r²SCAN run on CrNiSi4Y2 [Pmmn] finished: conventional cell volume (Z = 2) = 270.2 Å³
r2SCAN+D4 run on As4O2S3 [P21/m] finished: volume of the unit cell (Z = 2) = 396.9 Å³
r2SCAN+rVV10 run on BiMo3 [P2/m] finished: volume of the conventional unit cell (80 atoms) = 1592 Å³
MACE-MPA-0+D3(BJ) (machine-learned potential) run on Ba2O9PbSc4 [R-3m] finished: unit cell volume (hexagonal axes) = 690.2 Å³, number of atoms in the cell = 48, volume per atom = 14.38 Å³
r²SCAN run on Ca3Nb2O8 [R-3m] finished: unit cell volume (hexagonal axes) = 586.6 Å³, number of atoms in the cell = 39
r²SCAN run on magnesium tin nitride (MgSnN2) [R3m] finished: conventional cell volume (hexagonal axes) = 168.8 Å³, number of formula units Z = 3
PBEsol run on Ag2ScZn [Fm-3m] finished: unit-cell volume (Z = 4) = 271.5 Å³
PBE run on Cr3Nb10Si [P63/mmc] finished: unit cell volume = 481.3 Å³, number of atoms in the cell = 28